Computed values

According to r2SCAN, MgSc6S8 [Fm-3m] has a net magnetic moment μ of 0.0 μB per atom.